Computed values

r²SCAN+rVV10 with HSE06 band edges run on tetragonal AgIn2AsS2 (#119), tin at the indium position, at the defect's most favorable μ limit finished: formation energy ΔEf with the Fermi level at the center of the bandgap = 0.07 eV
r²SCAN run on orthorhombic HfNbB3 (#63) finished: average imaginary part of the interband relative permittivity (800–2500 nm) = 34